tetragonal InGaAs2 (112) [zincblende (110)]/tetragonal ZnSnAs2 (110), coincidence cell 2 by r2SCAN+rVV10 (remark: not checked against measurements) → valence band offset Ev(InGaAs2) − Ev(ZnSnAs2) -0.03 eV, conduction band offset Ec(InGaAs2) − Ec(ZnSnAs2) -0.07 eV
tetragonal HfSiO4 (100)/cubic CaF2 (111) by r2SCAN+rVV10 with HSE06 band edges → valence band offset Ev(HfSiO4) − Ev(CaF2) 1.22 eV, conduction band offset Ec(HfSiO4) − Ec(CaF2) -0.98 eV